We ran r2SCAN+U and HSE06 on V₄CoNiO₁₂ in P1, No. 1 (remark: signs depend on the cell's orientation) and found that its piezoelectric stress coefficient e11 is 0.04 C/m², its piezoelectric stress coefficient e12 is 0.01 C/m², its piezoelectric stress coefficient e13 is 0.02 C/m², its piezoelectric stress coefficient e14 is 0.00 C/m², its piezoelectric stress coefficient e15 is 0.03 C/m² and its piezoelectric stress coefficient e16 is -0.02 C/m².